Computed values

Task: estimate the HSE06 + spin-orbit coupling result for conduction electrons in tetragonal Mg$_3$CdTe$_4$ (space group P$\bar{4}$m2).
Answer: highest power factor normalised by the relaxation time at 900 K with a Seebeck coefficient of magnitude no less than 100 microvolts per K 8.3 ×10¹⁰ W/(m K² s)

Task: estimate the r2SCAN + spin-orbit coupling result for electrons in AgGaSiO4 (space group I-4).
Answer: maximum power factor per unit relaxation time (PF/τ) at room temperature 2.6 ×10¹⁰ W/(m K² s), maximum power factor per unit relaxation time (PF/τ) at 600 K 7.3 ×10¹⁰ W/(m K² s) and maximum power factor per unit relaxation time (PF/τ) at 900 K 13 ×10¹⁰ W/(m K² s)

Q: What does HSE06 + spin-orbit coupling give for holes in orthorhombic Ba$_3$MgGe$_2$ (space group Ibam)?
A: The maximum power factor per unit relaxation time (PF/τ) at room temperature is 18 ×10¹⁰ W/(m K² s), the maximum power factor per unit relaxation time (PF/τ) at 600 K is 30 ×10¹⁰ W/(m K² s) and the maximum power factor per unit relaxation time (PF/τ) at 900 K is 35 ×10¹⁰ W/(m K² s).

Q: What does HSE06 + spin-orbit coupling give for electrons in SiAsTe3 (space group R-3)?
A: The highest power factor normalised by the relaxation time at room temperature with a Seebeck coefficient of magnitude no less than 100 microvolts per K is 12 ×10¹⁰ W/(m K² s).

Task: estimate the r2SCAN + spin-orbit coupling result for holes in orthorhombic Cs$_2$Zn$_3$S$_4$ (space group Ibam).
Answer: maximum power factor per unit relaxation time (PF/τ) at room temperature 10 ×10¹⁰ W/(m K² s)

Task: estimate the r2SCAN + spin-orbit coupling result for conduction electrons in rhombohedral Ca$_2$AsI (space group R$\bar{3}$m).
Answer: maximum power factor per unit relaxation time (PF/τ) at room temperature 11 ×10¹⁰ W/(m K² s), maximum power factor per unit relaxation time (PF/τ) at 600 K 29 ×10¹⁰ W/(m K² s) and maximum power factor per unit relaxation time (PF/τ) at 900 K 51 ×10¹⁰ W/(m K² s)

Q: What does r2SCAN + spin-orbit coupling give for conduction electrons in orthorhombic Ba$_2$Ta$_2$O$_7$ (space group Cmcm)?
A: The maximum power factor per unit relaxation time (PF/τ) at room temperature is 5.6 ×10¹⁰ W/(m K² s), the maximum power factor per unit relaxation time (PF/τ) at 600 K is 16 ×10¹⁰ W/(m K² s) and the maximum power factor per unit relaxation time (PF/τ) at 900 K is 26 ×10¹⁰ W/(m K² s).

Task: estimate the HSE06 + spin-orbit coupling result for holes in cubic Cs$_2$KYF$_6$ (space group Fm$\bar{3}$m) (remark: The holes are so heavy that they may hop rather than move in bands, which the calculation assumes).
Answer: maximum power factor per unit relaxation time (PF/τ) at room temperature 12 ×10¹⁰ W/(m K² s), maximum power factor per unit relaxation time (PF/τ) at 600 K 12 ×10¹⁰ W/(m K² s) and maximum power factor per unit relaxation time (PF/τ) at 900 K 11 ×10¹⁰ W/(m K² s)

Task: estimate the HSE06 + spin-orbit coupling result for conduction electrons in monoclinic Cu$_2$ZnSiSeS$_3$ (space group Cm).
Answer: maximum power factor per unit relaxation time (PF/τ) at room temperature 5.0 ×10¹⁰ W/(m K² s), maximum power factor per unit relaxation time (PF/τ) at 600 K 21 ×10¹⁰ W/(m K² s) and maximum power factor per unit relaxation time (PF/τ) at 900 K 48 ×10¹⁰ W/(m K² s)

Q: What does HSE06 + spin-orbit coupling give for electrons in AuGa5Te8 (space group C2)?
A: The highest power factor normalised by the relaxation time at room temperature with a Seebeck coefficient of magnitude no less than 100 microvolts per K is 2.9 ×10¹⁰ W/(m K² s).

Task: estimate the r2SCAN + spin-orbit coupling result for holes in cubic double perovskite Ba$_2$ScTaO$_6$.
Answer: maximum power factor per unit relaxation time (PF/τ) at room temperature 36 ×10¹⁰ W/(m K² s), maximum power factor per unit relaxation time (PF/τ) at 600 K 65 ×10¹⁰ W/(m K² s) and maximum power factor per unit relaxation time (PF/τ) at 900 K 79 ×10¹⁰ W/(m K² s)

Q: What does HSE06 + spin-orbit coupling give for electrons in Ag2AlBO4 (space group I-4)?
A: The maximum power factor per unit relaxation time (PF/τ) at room temperature is 2.7 ×10¹⁰ W/(m K² s), the maximum power factor per unit relaxation time (PF/τ) at 600 K is 7.4 ×10¹⁰ W/(m K² s) and the maximum power factor per unit relaxation time (PF/τ) at 900 K is 13 ×10¹⁰ W/(m K² s).

Q: What does HSE06 + spin-orbit coupling give for holes in orthorhombic YZnInSe$_3$ (space group Cmcm)?
A: The maximum power factor per unit relaxation time (PF/τ) at room temperature is 5.8 ×10¹⁰ W/(m K² s), the maximum power factor per unit relaxation time (PF/τ) at 600 K is 15 ×10¹⁰ W/(m K² s) and the maximum power factor per unit relaxation time (PF/τ) at 900 K is 23 ×10¹⁰ W/(m K² s).

Task: estimate the HSE06 + spin-orbit coupling result for holes in cubic In$_3$AlSb$_4$ (space group P$\bar{4}$3m).
Answer: highest power factor normalised by the relaxation time at 600 K with a Seebeck coefficient of magnitude no less than 100 microvolts per K 14 ×10¹⁰ W/(m K² s) and highest power factor normalised by the relaxation time at 900 K with a Seebeck coefficient of magnitude no less than 100 microvolts per K 30 ×10¹⁰ W/(m K² s)

Task: estimate the r2SCAN + spin-orbit coupling result for holes in trigonal BaCaCr$_2$O$_8$ (space group P$\bar{3}$m1).
Answer: maximum power factor per unit relaxation time (PF/τ) at room temperature 11 ×10¹⁰ W/(m K² s), maximum power factor per unit relaxation time (PF/τ) at 600 K 21 ×10¹⁰ W/(m K² s) and maximum power factor per unit relaxation time (PF/τ) at 900 K 25 ×10¹⁰ W/(m K² s)

Task: estimate the HSE06 + spin-orbit coupling result for conduction electrons in orthorhombic Sr$_3$Se$_2$S (space group Immm).
Answer: maximum power factor per unit relaxation time (PF/τ) at room temperature 10 ×10¹⁰ W/(m K² s), maximum power factor per unit relaxation time (PF/τ) at 600 K 27 ×10¹⁰ W/(m K² s) and maximum power factor per unit relaxation time (PF/τ) at 900 K 48 ×10¹⁰ W/(m K² s)